First-principles data

1. Mg2SiO4 (Cmc21), Bi substituting for Mg (4-fold site), 1 in 20: HISS calculated widest gap near the Fermi level 3.099 eV, calculated gap between filled and empty levels 2.445 eV, net spin moment of the cell 1 μB, largest spin moment on one atom 0.104 μB; vs experiment: undoped Mg2SiO4 (forsterite, Pnma): band gap 8.7 eV (300 K, normal-incidence specular reflectance)
2. tetragonal Ba₅Bi₂O₂ (P4/mmm), neutral H interstitial (Hᵢ), 36-atom simulation cell: DFT-HSE06 (remark: doubtful) calculated widest gap near the Fermi level 0.664 eV
3. trigonal AuAgF₆ (P312), neutral F vacancy (V_F), 24-atom simulation cell: DD-PBE0 calculated widest gap near the Fermi level 1.066 eV, calculated gap between filled and empty levels 1.066 eV, net spin moment of the cell 1 μB, largest spin moment on one atom 0.484 μB
4. Cd4Hg3S5Se2 (Cm), As substituting for S (site 4 of 5), 1 in 15: DFT-HSE06 calculated widest gap near the Fermi level 0.671 eV, calculated gap between filled and empty levels 0.000 eV
5. orthorhombic ordered Sc₀.₇₅In₀.₂₅N (Cmmm), C on the N site (C_N) (site 3 of 4), substituted fraction x = 1/16: DD-PBE0 (remark: doubtful: the run may have ended in a false, metastable or unconverged electronic or spin state) calculated widest gap near the Fermi level 0.766 eV, net spin moment of the cell 0.250 μB, largest spin moment on one atom 0.065 μB
6. MgCu2P2O8 (C2): r2SCANh (remark: doubtful) calculated widest gap near the Fermi level 2.742 eV
7. orthorhombic TiGeO₄ (P2₁2₁2), neutral O vacancy (V_O) (next to 2 Ge and 1 Ti), 24-atom simulation cell: DD-RSH-CAM calculated widest gap near the Fermi level 3.458 eV, calculated gap between filled and empty levels 3.458 eV
8. rhombohedral B₄PAsSb₂ (R3m), neutral As-on-Sb antisite defect (As_Sb) (site 2 of 2), 32-atom simulation cell: DD-RSH-CAM calculated widest gap near the Fermi level 1.148 eV, calculated gap between filled and empty levels 1.148 eV